- Sr6IrPt (space group Amm2): r²SCAN+rVV10 calculated E$_g$ (1L) 0.00 eV